Computed values

BiIn3Te4 (space group Immm) / r2SCAN+rVV10 / elastic constant (C44) 10.3 GPa / elastic constant (C55) 10.5 GPa / elastic constant (C66) 11.1 GPa